Formula	Symmetry	Functional	Result
WOs4	P21/m, #11	r²SCAN	conventional cell volume (10 atoms) 143.8 Å³; volume per atom 14.38 Å³
KSrBi2O6	R3	r²SCAN	unit cell volume (hexagonal axes) 505.2 Å³; number of formula units Z 3
Sn2GeSi	Cm	GGA-PBEsol	unit cell volume 174.8 Å³; number of formula units Z 2; volume per atom 21.85 Å³
YV2O6	P-31m	GGA-PBEsol	cell volume V (9 atoms) 102.3 Å³; volume per atom 11.37 Å³
KNaS	P4/nmm, #129	MACE-MPA-0 (machine-learned potential)	cell volume V 158.8 Å³; number of formula units Z 2
Cd2PCl	P3m1	GGA-PBEsol	volume of the conventional unit cell 109.4 Å³; number of formula units Z 1
stannite-type Cu2ZnSiTe4	-	optB88-vdW	unit cell volume 448.2 Å³; number of formula units Z 2
Sb2O3	Iba2, #45	r2SCAN+rVV10	conventional cell volume (20 atoms) 326.0 Å³
PbB4O7	Pmn21, #31	LAK	unit cell volume 210.2 Å³; number of atoms in the cell 24
Ti2HfMoC4	C2/m, #12	PET-OMAD-S (machine-learned potential)	volume of the unit cell 167.9 Å³; number of atoms in the cell 16
SnMgO2	P4mm, #99	rVV10	cell volume 72.48 Å³; number of atoms in the cell 4
Cu3TeS3Cl	R3m, #160	GGA-PBE	unit cell volume (hexagonal axes, 24 atoms) 497.0 Å³
CoSi2	I4/mcm	HSE12	unit-cell volume 138.9 Å³; number of atoms in the cell 12; volume per atom 11.58 Å³
Mg2Cd2S2TeSe	P4/mmm, #123	r²SCAN	unit cell volume (8 atoms) 177.1 Å³
PbO-type FeTe	-	GGA-PBE	conventional cell volume 96.96 Å³; number of formula units Z 2; volume per atom 24.24 Å³
Ru2CoPdSi8	R3m, #160	vdW-DF-C09	cell volume V (hexagonal axes, 36 atoms) 530.6 Å³